First-principles data

According to r2SCAN, Sc2Pd2Ga3 [C2/m] has a states at the Fermi level per eV per atom of its element (Sc 3d) of 0.99, a states at the Fermi level per eV per atom of its element (Pd 4d) of 0.21, a states at the Fermi level per eV per atom of its element (Ga 4s) of 0.038 and a states at the Fermi level per eV per atom of its element (Ga 4p) of 0.39.
According to r2SCAN, Mg12In6Al [R-3] has a bulk modulus of 40 GPa.
At the PET-OMAD-S (machine-learned potential) level, Rb2InGaAs2H2 [P3m1] (periodic 1/1 multilayer) shows an energy of formation of -0.3 eV per atom.
In the lab, MgTi2O5 (Cmcm) shows a density of 3.66 g/cm³. According to r2SCAN, karrooite (MgTi2O5) [Cmcm] has a density of 3.78 g/cm³, an energy above competing phases of 97 meV/atom and a cohesive energy of 6.34 eV/atom.
At the r2SCAN level, Y3Rh2Cu [P-3m1] shows a permittivity at 633 nm (ε1) of -4.9 and a permittivity at 633 nm (ε2) of 10.
At the PBEsol level, Eu2Zn7Al [P-4m2] ([110] axis strained uniaxially by +2%) shows a net moment of 1.4 μB per atom.
According to r2SCAN shifted to the HSE06 gap, KPdF4 [Cmcm] has a refractive index at 589 nm (along a) of 3.66, a refractive index at 589 nm (along b) of 1.71 and a refractive index at 589 nm (along c) of 2.48.
At the HISS level, Ca3Cd2Sb4 [C2/m] shows a calculated band gap of 0.0 eV.
According to r2SCAN, Y4BiSb3 [Pm-3m] has a shear modulus of 39 GPa and a Young's modulus of 97 GPa.
According to r2SCAN+U, GdFeGeO5 [Pbam] has a field gradient Vzz (Ge) of 3.01 ×10²¹ V/m², a field gradient's asymmetry (Ge) of 0.28, a quadrupole coupling size (Ge) of 14.3 MHz and a highest NQR line (Ge) of 2.36 MHz.
According to r2SCAN, SrCaEr6Ir14Si14 [P4mm] has a volume of 17 Å³ per atom.
At the r2SCAN level, Cs6NbF12 [R-3] shows a Curie temperature of 33 K, a mean field temperature of 99 K, a Curie Weiss temperature of 99 K and a magnon bandwidth of 621 meV.